formula, symmetry, theory, long-wavelength limit of the optical refractive index n∞, high-frequency dielectric constant, real part of the complex refractive index at 589 nm, long-wavelength birefringence, birefringence value (Δn) at λ = 589 nm, V-number
Ruddlesden–Popper La2Ag2Ti3O10, -, r²SCAN shifted to the HSE06 gap, 2.24, 5.01, 2.31, 0.070, 0.074, 25
F4 K1 Tl1, "P3_1, no. 144", r²SCAN shifted to the HSE06 gap, 1.57, 2.47, 1.59, 0.026, 0.028, 36
Cr1 Mg2 N4 Sr1, "Pmn2_1, no. 31", r²SCAN shifted to the HSE06 gap, 2.41, 5.81, 2.61, 0.021, 0.024, 7.6
alpha-zirconium oxide phosphate, "C2/m, no. 12", r²SCAN shifted to the HSE06 gap, 1.76, 3.09, 1.78, 0.014, 0.016, 47